First-principles data

At the r²SCAN level, Lu3InS6 (space group #146) shows a unit cell volume (hexagonal axes, 30 atoms) of 701.4 Å³. At the GGA-PBE level, Ta2H (space group #12) shows a unit cell volume (6 atoms) of 77.21 Å³. At the r2SCAN+rVV10 level, Rb2HfSe3 (space group #12) shows a unit cell volume (24 atoms) of 723.4 Å³. According to r²SCAN, VNiZn2 (space group P4mm) has a unit cell volume of 51.04 Å³, a number of formula units Z of 1 and a volume per atom of 12.76 Å³. At the r²SCAN level, KIrO3 (space group Cmcm) shows a unit cell volume of 258.6 Å³ and a number of formula units Z of 4. According to r²SCAN, ordered Sr0.5Ca0.5HfO3 (space group #31) has a unit cell volume (20 atoms) of 263.8 Å³ and a volume per atom of 13.19 Å³. At the rev-vdW-DF2 level, WSnTe4 (space group #156) shows a unit cell volume of 171.0 Å³ and a number of atoms in the cell of 6. At the MACE-MPA-0 (machine-learned potential) level, Mn2CoIn (space group #216) shows a unit cell volume (16 atoms) of 227.4 Å³. According to r²SCAN, Zr6Ti4Al3Sb3 (space group #189) has a unit cell volume (16 atoms) of 318.1 Å³. At the r2SCAN+U level, FeInIrO6 (space group #143) shows a unit cell volume (18 atoms) of 203.6 Å³. According to GGA-PBEsol, Ta2WB2 (space group #127) has a unit cell volume of 120.1 Å³ and a number of formula units Z of 2. At the r2SCAN+rVV10 level, BiPt2Te3 (space group #164) shows a unit cell volume (12 atoms) of 304.4 Å³ and a volume per atom of 25.37 Å³. According to GGA-PBE, ordered Zr0.5Ti0.5Se2 (space group #59) has a unit cell volume (12 atoms) of 345.2 Å³. According to GGA-PBE, LiBiO3 (space group #161) has a unit cell volume (hexagonal axes) of 363.6 Å³ and a number of atoms in the cell of 30. At the r2SCAN+D4 level, Hg3AlI4 (space group #2) shows a unit cell volume (Z = 2) of 612.6 Å³. According to r²SCAN, Cu6Au3Si (space group #12) has a unit cell volume of 538.0 Å³ and a number of formula units Z of 4. At the r2SCAN+SOC level, Ga3AlPAs3 (space group #25) shows a unit cell volume of 177.2 Å³ and a number of formula units Z of 1. At the GFN1-xTB (tight binding) level, SnSi5C3Ge3 (space group #156) shows a unit cell volume of 206.2 Å³, a number of atoms in the cell of 12 and a volume per atom of 17.19 Å³. At the GGA-PBEsol level, Mo3IrAgAl3 (space group P3m1) shows a unit cell volume of 129.4 Å³ and a number of formula units Z of 1. According to MS1, Ta4V3 (space group P6/mmm) has a unit cell volume of 111.9 Å³ and a number of atoms in the cell of 7. According to r²SCAN, ZnSnCl6 (space group P3) has a unit cell volume of 581.6 Å³ and a number of atoms in the cell of 24. According to r²SCAN, Y12Co5Te (space group #71) has a unit cell volume of 902.9 Å³, a number of atoms in the cell of 36 and a volume per atom of 25.08 Å³. At the PBEsol+D3(BJ) level, CdF2 (space group #180) (remark: doubtful: it relaxed to a cell whose proportions differ from the given one's by over 8%) shows a unit cell volume of 269.6 Å³ and a number of atoms in the cell of 9. At the PET-OMat-S (machine-learned potential) level, CeCoSb2 (space group P4/nmm) shows a unit cell volume (8 atoms) of 182.6 Å³. At the LDA level, ordered Ga0.5In0.5As0.5Sb0.5 (space group #156) shows a unit cell volume (4 atoms) of 110.5 Å³. At the MACE-MPA-0 (machine-learned potential) level, ZrAl (space group P4/mmm) shows a unit cell volume of 38.56 Å³ and a number of atoms in the cell of 2. At the GGA-PBEsol level, TiIrSi2 (space group #123) shows a unit cell volume of 54.30 Å³, a number of atoms in the cell of 4 and a volume per atom of 13.57 Å³. At the rVV10 level, C3H3N7O3 (space group P-1) shows a unit cell volume (32 atoms) of 342.5 Å³. According to HSE06, YZrSnC (space group #164) has a unit cell volume of 159.2 Å³ and a number of formula units Z of 2. At the HSE06 level, Ga2VPO8 (space group #81) shows a unit cell volume (12 atoms) of 208.4 Å³ and a volume per atom of 17.37 Å³. According to HSE06+D3(BJ), TeSe2 (space group #205) has a unit cell volume (Z = 4) of 303.4 Å³. At the MACE-MPA-0 (machine-learned potential) level, TiSe2O6 (space group #14) shows a unit cell volume of 272.8 Å³, a number of formula units Z of 2 and a volume per atom of 15.16 Å³.